Computed values

| crystal | symmetry | method | theoretical energy gap [eV] |
|---|---|---|---|
| Ba1 F6 K1 Tl1 | P$\bar{3}$1c | r2SCAN | 4.50 |